* rhombohedral ZrHTeBr (space group R3m, #160): r2SCAN+rVV10 monolayer strain on release from the crystal 0.0 %, interlayer distance in the bulk crystal 7.25 Å, shortest interlayer contact 4.01 Å